Calculated properties

* HfIrNi [Cmcm, no. 63]: r²SCAN E$_{form}$ -0.70 eV/atom
* Sr2Se3S3 [P1]: r²SCAN E$_{form}$ -1.19 eV/atom